[r2SCAN+rVV10] CuMoCl4 (P-1): unit-cell volume (Z = 2) = 251.4 Å³, volume per atom = 20.95 Å³
[SevenNet-l3i5 (machine-learned potential)] Al1 Cu3 Ni1 (I4mm, no. 107): unit cell volume = 121.5 Å³, number of atoms in the cell = 10
[r2SCAN+rVV10] ScCl₃·6H₂O (P2₁/c, no. 14): cell volume V (Z = 2) = 483.1 Å³
[r2SCAN] Ba4 O13 Sc6 (Iba2, no. 45): conventional cell volume (92 atoms) = 1370 Å³
[vdW-DF3-opt2] O3 Pd1 S1 (P2₁/m, no. 11): conventional cell volume (Z = 2) = 143.4 Å³, volume per atom = 14.34 Å³
[r2SCAN+SOC] TiV4AlC2 (P-6m2): unit cell volume = 97.00 Å³, number of formula units Z = 1
[HSE12s] Co1 Ga1 Ni1 Zn1 (I4̄m2, no. 119): cell volume V = 92.67 Å³, number of atoms in the cell = 8
[MACE-MPA-0 (machine-learned potential)] O3 Si1 Zn1 (C2/m, no. 12) (remark: doubtful: it relaxed to a cell whose proportions differ from the given one's by over 8%): volume of the conventional unit cell = 277.2 Å³, number of formula units Z = 4, volume per atom = 13.86 Å³